Computed values

Crystal & Symmetry & Theory & Result \\
\hline
Ti$_2$BeAlB & Immm, orthorhombic & r²SCAN & unit cell volume 244.0 Å³; number of atoms in the cell 20 \\
Mo₂VReS₈ & P6̄m2, no. 187 & PBE+D3(BJ) & unit cell volume (Z = 1) 203.8 Å³; volume per atom 16.98 Å³ \\
Fe$_3$Ni & P6$_3$/mmc, hexagonal & GGA-PBEsol & unit-cell volume 82.08 Å³; number of formula units Z 2; volume per atom 10.26 Å³ \\
Ga$_5$AlN$_6$ & Cm, monoclinic & PET-OMat-S (machine-learned potential) & unit cell volume (24 atoms) 277.5 Å³; volume per atom 11.56 Å³ \\